{"compound": "TaP", "space_group": "I41md", "system": "neutral interstitial C (C_i), 36-atom simulation cell", "method": "r2SCAN-L", "calculated highest occupied to lowest unoccupied eigenvalue gap [eV]": 0.000}